{"compound": "SrSc2(SeO3)4", "space_group": "P-1, No. 2", "system": "substitutional lanthanum impurity at the strontium site (LaSr)", "method": "r2SCAN with HSE06 band edges", "zero phonon line (hole capture at charge -1) [eV]": 2.88, "relaxation energy (hole capture at charge -1) [eV]": 1.24, "mean phonon energy (hole capture at charge -1) [meV]": 57, "lower bound on the Huang Rhys factor (hole capture at charge -1)": 21.7, "classical barrier to nonradiative capture (hole capture at charge -1) [eV]": 0.54, "emission peak if radiative (hole capture at charge -1) [eV]": 1.64}
{"compound": "Ag2GeTeS2", "space_group": "Imm2", "system": "Ho on Ag's site", "method": "r2SCAN+rVV10 with HSE06 band edges", "remark": "further charges may be stable", "zero phonon line (hole capture at charge 0) [eV]": 0.70, "relaxation energy (hole capture at charge 0) [eV]": 0.54, "mean phonon energy (hole capture at charge 0) [meV]": 11, "classical barrier to nonradiative capture (hole capture at charge 0) [eV]": 0.01}
{"compound": "MgZnSe2", "space_group": "Pmc21", "system": "Zn on Se's site, site 2b at 0.5 0.34 0.87", "method": "r2SCAN+rVV10 with HSE06 band edges", "remark": "further charges may be stable", "zero phonon line (electron capture at charge +2) [eV]": 1.61, "relaxation energy (electron capture at charge +2) [eV]": 0.70, "mean phonon energy (electron capture at charge +2) [meV]": 17, "lower bound on the Huang Rhys factor (electron capture at charge +2)": 41.2, "classical barrier to nonradiative capture (electron capture at charge +2) [eV]": 0.30, "emission peak if radiative (electron capture at charge +2) [eV]": 0.91}
{"compound": "Ca2MgO3", "space_group": "P-3m1, No. 164", "system": "oxygen self-interstitial (O_i)", "method": "r2SCAN with HSE06 band edges", "remark": "further charges may be stable", "zero phonon line (hole capture at charge -2) [eV]": 3.44, "relaxation energy (hole capture at charge -2) [eV]": 1.37, "mean phonon energy (hole capture at charge -2) [meV]": 44, "lower bound on the Huang Rhys factor (hole capture at charge -2)": 30.8, "classical barrier to nonradiative capture (hole capture at charge -2) [eV]": 0.78, "emission peak if radiative (hole capture at charge -2) [eV]": 2.07}
{"compound": "FePS", "space_group": "P2_1/c, No. 14", "system": "substitutional chlorine impurity at the sulfur site (ClS)", "method": "r2SCAN with HSE06 band edges", "zero phonon line (hole capture at charge 0) [eV]": 0.74, "relaxation energy (hole capture at charge 0) [eV]": 0.17, "mean phonon energy (hole capture at charge 0) [meV]": 41, "lower bound on the Huang Rhys factor (hole capture at charge 0)": 4.1, "classical barrier to nonradiative capture (hole capture at charge 0) [eV]": 0.49, "emission peak if radiative (hole capture at charge 0) [eV]": 0.57}
{"compound": "Cu2Ga2TeS3", "space_group": "C2", "system": "Tm on Cu's site", "method": "r2SCAN with HSE06 band edges", "remark": "further charges may be stable", "zero phonon line (hole capture at charge +1) [eV]": 1.04, "relaxation energy (hole capture at charge +1) [eV]": 0.56, "mean phonon energy (hole capture at charge +1) [meV]": 19, "lower bound on the Huang Rhys factor (hole capture at charge +1)": 29.8, "classical barrier to nonradiative capture (hole capture at charge +1) [eV]": 0.10, "emission peak if radiative (hole capture at charge +1) [eV]": 0.48}
{"compound": "SrSnF6", "space_group": "Fm-3m, No. 225", "system": "hydrogen interstitial (H_i)", "method": "r2SCAN with HSE06 band edges", "zero phonon line (hole capture at charge -1) [eV]": 5.83, "relaxation energy (hole capture at charge -1) [eV]": 3.23, "emission peak if radiative (hole capture at charge -1) [eV]": 2.60, "emission width at 300 K (hole capture at charge -1) [eV]": 1.08}
{"compound": "ZnGaON", "space_group": "Pca2_1, No. 29", "system": "nitrogen vacancy defect (VN)", "method": "r2SCAN with HSE06 band edges", "remark": "further charges may be stable", "zero phonon line (electron capture at charge +3) [eV]": 1.95, "relaxation energy (electron capture at charge +3) [eV]": 0.91, "mean phonon energy (electron capture at charge +3) [meV]": 35, "lower bound on the Huang Rhys factor (electron capture at charge +3)": 26.5, "classical barrier to nonradiative capture (electron capture at charge +3) [eV]": 0.29, "emission peak if radiative (electron capture at charge +3) [eV]": 1.04}
{"compound": "strontium gallate (SrGa2O4)", "space_group": "P2_1/c, No. 14", "system": "oxygen vacancy defect (VO), 4e Wyckoff site, (x, y, z) = (0.45, 0.14, 0.47)", "method": "r2SCAN with HSE06 band edges", "remark": "further charges may be stable", "zero phonon line (hole capture at charge +1) [eV]": 2.58, "classical barrier to nonradiative capture (hole capture at charge +1) [eV]": 0.03}
{"compound": "Sr4SeS3", "space_group": "C2/m, No. 12", "system": "substitutional lithium impurity at the strontium site (LiSr), 4i Wyckoff site with reduced coordinates (0.37, 0, 0.13)", "method": "r2SCAN+rVV10 with HSE06 band edges", "remark": "further charges may be stable", "zero phonon line (electron capture at charge 0) [eV]": 2.66, "relaxation energy (electron capture at charge 0) [eV]": 0.54, "mean phonon energy (electron capture at charge 0) [meV]": 24, "lower bound on the Huang Rhys factor (electron capture at charge 0)": 22.8, "classical barrier to nonradiative capture (electron capture at charge 0) [eV]": 2.07, "emission peak if radiative (electron capture at charge 0) [eV]": 2.12}
{"compound": "3R-tungsten diselenide", "system": "hydrogen interstitial (H_i)", "method": "r2SCAN+rVV10 with HSE06 band edges", "zero phonon line (hole capture at charge 0) [eV]": 1.12, "relaxation energy (hole capture at charge 0) [eV]": 0.09, "mean phonon energy (hole capture at charge 0) [meV]": 27, "lower bound on the Huang Rhys factor (hole capture at charge 0)": 3.4, "classical barrier to nonradiative capture (hole capture at charge 0) [eV]": 2.85, "emission peak if radiative (hole capture at charge 0) [eV]": 1.02}
{"compound": "La2O2(O2)", "space_group": "C2/m, No. 12", "system": "substitutional chlorine impurity at the oxygen site (ClO), 4i Wyckoff site with reduced coordinates (0.43, 0, 0.57)", "method": "r2SCAN with HSE06 band edges", "zero phonon line (electron capture at charge 0) [eV]": 3.52, "relaxation energy (electron capture at charge 0) [eV]": 1.29, "mean phonon energy (electron capture at charge 0) [meV]": 55, "lower bound on the Huang Rhys factor (electron capture at charge 0)": 23.5, "classical barrier to nonradiative capture (electron capture at charge 0) [eV]": 0.96, "emission peak if radiative (electron capture at charge 0) [eV]": 2.23}